1. Sc2SbO (space group Pmmn): r²SCAN shear modulus of elasticity 33.1 GPa, elastic modulus 89.8 GPa, Poisson's ratio 0.36, crystal density 5.24 g/cm^3, bulk modulus (K) 102 GPa, elastic anisotropy index Aᵁ 10
2. Ba4CaCu2O6(CO3) (space group Amm2): r²SCAN shear modulus of elasticity 35.5 GPa, elastic modulus 93.1 GPa, Poisson's ratio 0.31, crystal density 5.33 g/cm^3, bulk modulus (K) 81.5 GPa, elastic anisotropy index Aᵁ 1.7
3. yttrium ruthenium germanide (Y3RuGe2) (space group Pnma): PBEsol shear modulus of elasticity 39 GPa, elastic modulus 101 GPa
4. hafnium tungsten nickel boride (HfWNi2B2) (space group Pmn2_1): r²SCAN shear modulus of elasticity 168 GPa, elastic modulus 418 GPa
5. barium cobalt oxide (Ba3CoO5) (space group I4/mcm): r²SCAN+U shear modulus of elasticity 38.3 GPa, elastic modulus 98.6 GPa, Poisson's ratio 0.29, crystal density 5.92 g/cm^3, bulk modulus (K) 77.0 GPa, elastic anisotropy index Aᵁ 0.34
6. matlockite-type praseodymium oxychloride: r²SCAN shear modulus of elasticity 38.9 GPa, elastic modulus 101 GPa, Poisson's ratio 0.30, crystal density 5.57 g/cm^3, bulk modulus (K) 81.4 GPa, elastic anisotropy index Aᵁ 0.46
7. hafnium vanadium oxide (HfVO4) (space group P2/c): r²SCAN+U shear modulus of elasticity 104 GPa, elastic modulus 273 GPa
8. C14H8Mn2N12W (space group P-1): r²SCAN+rVV10 shear modulus of elasticity 11.2 GPa, elastic modulus 28.6 GPa, Poisson's ratio 0.27, crystal density 2.22 g/cm^3, bulk modulus (K) 19.9 GPa, elastic anisotropy index Aᵁ 1.7
9. EuCu intermetallic (space group Pnma): r²SCAN shear modulus of elasticity 17.7 GPa, elastic modulus 46.0 GPa, Poisson's ratio 0.30, crystal density 7.22 g/cm^3, bulk modulus (K) 37.3 GPa, elastic anisotropy index Aᵁ 0.21
10. copper scandium telluride (CuSc2Te4) (space group Fd-3m): r²SCAN shear modulus of elasticity 17 GPa, elastic modulus 47 GPa
11. In3Se2 (space group Fdd2): r²SCAN+rVV10 shear modulus of elasticity 14.1 GPa, elastic modulus 37.9 GPa, Poisson's ratio 0.35, crystal density 6.55 g/cm^3, bulk modulus (K) 40.4 GPa, elastic anisotropy index Aᵁ 2.3
12. MnCoNi2 intermetallic (space group P4/mmm): r²SCAN shear modulus of elasticity 82.4 GPa, elastic modulus 213 GPa, Poisson's ratio 0.30, crystal density 8.41 g/cm^3, bulk modulus (K) 173 GPa, elastic anisotropy index Aᵁ 1.5
13. Mg2IrAg intermetallic (space group Fm-3m): r²SCAN shear modulus of elasticity 32.2 GPa, elastic modulus 88.1 GPa, Poisson's ratio 0.37, crystal density 9.04 g/cm^3, bulk modulus (K) 110 GPa, elastic anisotropy index Aᵁ 10
14. Si2Se3 (space group Pnma): r²SCAN+rVV10 shear modulus of elasticity 17 GPa, elastic modulus 42 GPa
15. Ir6Ga2B (space group Fm-3m): r²SCAN+rVV10 shear modulus of elasticity 120 GPa, elastic modulus 318 GPa
16. Rh4AgZn5 (space group P4/mmm): r²SCAN shear modulus of elasticity 70.8 GPa, elastic modulus 186 GPa, Poisson's ratio 0.31, crystal density 10.2 g/cm^3, bulk modulus (K) 168 GPa, elastic anisotropy index Aᵁ 0.78
17. Cr2Ti5O13 (space group P-1): r²SCAN+U shear modulus of elasticity 112 GPa, elastic modulus 284 GPa, Poisson's ratio 0.27, crystal density 4.43 g/cm^3, bulk modulus (K) 202 GPa, elastic anisotropy index Aᵁ 0.62
18. La3CuAl (space group C2/m): r²SCAN shear modulus of elasticity 15.4 GPa, elastic modulus 41.0 GPa, Poisson's ratio 0.33, crystal density 5.98 g/cm^3, bulk modulus (K) 38.4 GPa, elastic anisotropy index Aᵁ 0.86
19. TiNiRhCu (space group Pmmm): r²SCAN shear modulus of elasticity 97.0 GPa, elastic modulus 252 GPa, Poisson's ratio 0.30, crystal density 9.00 g/cm^3, bulk modulus (K) 208 GPa, elastic anisotropy index Aᵁ 0.60
20. scandium indium sulfide (ScInS3) (space group I4_1/amd): r²SCAN shear modulus of elasticity 24 GPa, elastic modulus 64 GPa
21. Sr2PtAg3 intermetallic (space group Cm): r²SCAN shear modulus of elasticity 19.6 GPa, elastic modulus 53.0 GPa, Poisson's ratio 0.35, crystal density 7.90 g/cm^3, bulk modulus (K) 57.3 GPa, elastic anisotropy index Aᵁ 1.0
22. silver platinum fluoride (AgPtF5) (space group C2/c): r²SCAN shear modulus of elasticity 13.9 GPa, elastic modulus 37.0 GPa, Poisson's ratio 0.34, crystal density 6.02 g/cm^3, bulk modulus (K) 34.4 GPa, elastic anisotropy index Aᵁ 1.5
23. In2(C2O4)(SeO3)2·4H2O (space group P-1): r²SCAN+rVV10 shear modulus of elasticity 13.8 GPa, elastic modulus 35.4 GPa, Poisson's ratio 0.29, crystal density 3.63 g/cm^3, bulk modulus (K) 16.8 GPa, elastic anisotropy index Aᵁ 5.9
24. lithium ruthenium niobium oxide (Li24RuNb7O28) (space group P1): r²SCAN shear modulus of elasticity 63 GPa, elastic modulus 158 GPa
25. orthorhombic cadmium orthostannate: r²SCAN+rVV10 shear modulus of elasticity 54 GPa, elastic modulus 146 GPa
26. rubidium manganese vanadium oxide (Rb2MnV2O7) (space group P4_2/mnm): r²SCAN+U shear modulus of elasticity 16.1 GPa, elastic modulus 42.3 GPa, Poisson's ratio 0.31, crystal density 3.34 g/cm^3, bulk modulus (K) 36.8 GPa, elastic anisotropy index Aᵁ 0.23
27. BaV4O9 (space group P4/n): r²SCAN+U shear modulus of elasticity 33 GPa, elastic modulus 81 GPa
28. Ba8PdBi5 intermetallic (space group I-4): r²SCAN+rVV10 shear modulus of elasticity 12.7 GPa, elastic modulus 32.9 GPa, Poisson's ratio 0.30, crystal density 6.49 g/cm^3, bulk modulus (K) 27.2 GPa, elastic anisotropy index Aᵁ 1.0
29. Pd3AuAl2 intermetallic (space group P2_1/m): r²SCAN shear modulus of elasticity 58.9 GPa, elastic modulus 158 GPa, Poisson's ratio 0.34, crystal density 10.7 g/cm^3, bulk modulus (K) 169 GPa, elastic anisotropy index Aᵁ 0.22
30. YZrRu2 intermetallic (space group P4/mmm): r²SCAN shear modulus of elasticity 69.9 GPa, elastic modulus 182 GPa, Poisson's ratio 0.30, crystal density 8.63 g/cm^3, bulk modulus (K) 152 GPa, elastic anisotropy index Aᵁ 0.49
31. Y5SiSe5 (space group C2/m): r²SCAN+rVV10 shear modulus of elasticity 44 GPa, elastic modulus 109 GPa
32. thulium osmium boride (Tm2OsB6) (space group Pbam): r²SCAN shear modulus of elasticity 211 GPa, elastic modulus 484 GPa, Poisson's ratio 0.15, crystal density 10.6 g/cm^3, bulk modulus (K) 227 GPa, elastic anisotropy index Aᵁ 0.03